DFT results

2H-NbTe2 (P63/mmc) | r²SCAN+rVV10 | volumetric mass density 7.02 g cm⁻³ | formation energy ΔE$_{cp}$ relative to the most competing phases -48 meV atom⁻¹ | cohesive energy per atom 4.47 eV/atom | DOS at E$_{F}$ 0.47 per eV per atom; vs experiment: NbTe2 (hexagonal): density 7.62 g/cm³
Cs$_{2}$CaMoF$_{6}$ (Fm$\bar{3}$m) | DFT (r2SCAN) | volumetric mass density 4.88 g cm⁻³ | formation energy ΔE$_{cp}$ relative to the most competing phases 250 meV atom⁻¹ | cohesive energy per atom 4.40 eV/atom